Calculated properties

LiCrF4 (P21/c) / HSE / largest sphere-integrated Cr moment magnitude: 2.39 μB
Cu₈Fe₂O₅(PO₄)₄ (#5) / HSE / largest sphere-integrated Fe moment magnitude: 4.04 μB / largest sphere-integrated Cu moment magnitude: 0.77 μB / largest sphere-integrated O moment magnitude: 0.13 μB
Zn₂Ta₂VO₈ (#15) / HSE / largest sphere-integrated V moment magnitude: 2.21 μB